Simulation summary

[r²SCAN+D3(BJ)] TiSnPtSe6 (space group No. 156), biaxial ε∥ = +1.2%, (0001) plane: lowest optical phonon at the zone centre (negative if imaginary) = 20.74 cm⁻¹
[r²SCAN+rVV10] SnMo2S5Se (space group Cm), -3% biaxial strain in the (001) plane, other dimensions held: lowest optical phonon at the zone centre (negative if imaginary) = 81.75 cm⁻¹
[PET-MAD-S 1.6 (machine-learned potential)] ZnAl2SiN4 (space group No. 121): lowest optical phonon at the zone centre (negative if imaginary) = 220.8 cm⁻¹
[PET-OMAD-S (machine-learned potential)] GaTaO4 (space group No. 12): lowest optical phonon at the zone centre (negative if imaginary) = 83.38 cm⁻¹, mean lattice thermal conductivity at 300 K = 7.160 W/(m K), mean lattice thermal conductivity at 300 K with a single isotope of each element = 7.169 W/(m K)
[SevenNet-l3i5+D3(BJ) (machine-learned potential)] CaMgPd2O6 (space group Amm2): lowest optical phonon at the zone centre (negative if imaginary) = 99.79 cm⁻¹
[PET-OMAD-S+D3(BJ) (machine-learned potential)] MgHg2Zn3Se6 (space group No. 156): lowest optical phonon at the zone centre (negative if imaginary) = 16.09 cm⁻¹
[PET-OMat-S (machine-learned potential)] Ge6SSe2Te3 (space group No. 12): lowest optical phonon at the zone centre (negative if imaginary) = -109.1 cm⁻¹
[SevenNet-l3i5 (machine-learned potential)] ordered Ge0.3Si0.7 (space group No. 44), +0.5% uniaxial strain parallel to [010]: lowest optical phonon at the zone centre (negative if imaginary) = 74.28 cm⁻¹
[LDA] Mg3RhCu2 (space group No. 123): lowest optical phonon at the zone centre (negative if imaginary) = 109.2 cm⁻¹
[HSE06] RbKNaAs (space group No. 186): lowest optical phonon at the zone centre (negative if imaginary) = 45.45 cm⁻¹
[PBEsol] TaSnSi2CGe3 (space group No. 8): lowest optical phonon at the zone centre (negative if imaginary) = 40.26 cm⁻¹
[PBEsol] CuGa5Te8 (space group No. 111): lowest optical phonon at the zone centre (negative if imaginary) = 41.70 cm⁻¹, mean lattice thermal conductivity at 300 K = 3.428 W/(m K), lattice thermal conductivity across the c axis at 300 K = 3.597 W/(m K), lattice thermal conductivity along the c axis at 300 K = 3.090 W/(m K), mean lattice thermal conductivity at 300 K with a single isotope of each element = 3.483 W/(m K)
[r2SCAN] InGa2N2As (space group No. 44), biaxial ε∥ = +0.75%, (001) plane: lowest optical phonon at the zone centre (negative if imaginary) = 72.10 cm⁻¹
[PBEsol] Ta2CAs (space group R3m): lowest optical phonon at the zone centre (negative if imaginary) = 129.3 cm⁻¹, resistivity from phonons at 300 K (in the basal plane) = 21.40 μΩ cm, resistivity from phonons at 300 K (along c) = 17.36 μΩ cm, electron-phonon coupling constant λ = 0.627, electrons' mean free path at 300 K = 5.752 nm
[MACE-MPA-0 (machine-learned potential)] Mn2FeNi (space group No. 25), pressure: 4 GPa: lowest optical phonon at the zone centre (negative if imaginary) = 132.7 cm⁻¹
[PET-OMat-S (machine-learned potential)] W3B2 (space group P4/mbm): lowest optical phonon at the zone centre (negative if imaginary) = 102.7 cm⁻¹